RaRhCuH6 [P1]; r2SCAN; unit-cell volume (9 atoms): 113.2 Å³
Hf3Nb3Ge2Si [P-62m]; r2SCAN; unit-cell volume: 161.7 Å³; number of atoms in the cell: 9
α-silver gallium oxide; r2SCAN; unit-cell volume (hexagonal axes, 12 atoms): 144.4 Å³
BiTiWO6 [F-43m]; r2SCAN; unit-cell volume: 463.3 Å³; number of formula units Z: 4
CsCl-type CoGa; r2SCAN; unit-cell volume: 23.30 Å³; number of formula units Z: 1
FeGeAl [I4mm]; LDA; unit-cell volume: 75.01 Å³; number of atoms in the cell: 6
romarchite (tin monoxide); LDA; unit-cell volume: 67.81 Å³; number of atoms in the cell: 4; volume per atom: 16.95 Å³
zincblende manganese telluride; r2SCAN+rVV10; unit-cell volume (8 atoms): 246.8 Å³; volume per atom: 30.85 Å³
SmCo2Ge2 [I4/mmm]; r2SCAN; unit-cell volume (10 atoms): 162.6 Å³
RhPt2 [P-3m1]; r2SCAN; unit-cell volume: 44.49 Å³; number of formula units Z: 1; volume per atom: 14.83 Å³
La3NOS2 [C2/m]; SevenNet-l3i5+D3(BJ) (machine-learned potential); unit-cell volume (Z = 4): 606.8 Å³
Ru2Ga3 [P63/mmc]; PBE; unit-cell volume: 160.1 Å³; number of atoms in the cell: 10; volume per atom: 16.01 Å³
La3Mg3Ru2 [P4/mmm]; r2SCAN; unit-cell volume (Z = 1): 200.2 Å³; volume per atom: 25.03 Å³
C8H7N5O2 [P-1]; r2SCAN+rVV10; unit-cell volume: 435.6 Å³; number of atoms in the cell: 44
Na3OI [Pm-3m]; r2SCAN; unit-cell volume (5 atoms): 101.9 Å³
potassium peroxide [P-62m]; PBEsol; unit-cell volume: 213.0 Å³; number of atoms in the cell: 12; volume per atom: 17.75 Å³
Mg2RhAl3 [R-3m]; vdW-DF3-opt2; unit-cell volume (hexagonal axes): 301.4 Å³; number of atoms in the cell: 18
TiAl5 [C2/m]; MACE-MPA-0 (machine-learned potential); unit-cell volume (12 atoms): 192.5 Å³
Y2Zr2Cu2O [I4/mmm]; r2SCAN; unit-cell volume: 270.5 Å³; number of formula units Z: 2
LuHfIr2 [Fm-3m]; PBEsol; unit-cell volume: 281.9 Å³; number of formula units Z: 4
TiIrSi2 [Pmn21]; PBE; unit-cell volume (8 atoms): 114.2 Å³; volume per atom: 14.27 Å³
rocksalt lithium chloride [Fm-3m]; PBEsol; unit-cell volume (Z = 4): 129.6 Å³
BaPt2Cu2Au [Cccm]; PET-OMAD-S (machine-learned potential); unit-cell volume: 441.7 Å³; number of atoms in the cell: 24
ScCo2C [P6222]; SevenNet-0 (machine-learned potential); unit-cell volume (Z = 3): 138.1 Å³
Cd4Sn3GeAs8 [C2]; r2SCAN; unit-cell volume: 885.0 Å³; number of formula units Z: 2; volume per atom: 27.66 Å³
paraelectric lithium niobate; PET-OMAD-S (machine-learned potential); unit-cell volume (hexagonal axes, Z = 6): 317.6 Å³; volume per atom: 10.59 Å³
TlBi4V5W4O32 [P1]; r2SCAN+rVV10; unit-cell volume (Z = 1): 583.3 Å³; volume per atom: 12.68 Å³
Y2MgPd9 [P4/mmm]; r2SCAN; unit-cell volume (Z = 1): 198.5 Å³
LaRh3PtB [P6/mmm]; r2SCAN; unit-cell volume: 190.4 Å³; number of formula units Z: 2
ScRuRhSi [F-43m]; r2SCAN; unit-cell volume: 224.8 Å³; number of atoms in the cell: 16
Sr2Pt4BiSb3 [P-4m2]; r2SCAN; unit-cell volume: 239.1 Å³; number of atoms in the cell: 10
monoclinic tetrathiafulvalene (C6H4S4); rVV10; unit-cell volume: 380.2 Å³; number of formula units Z: 2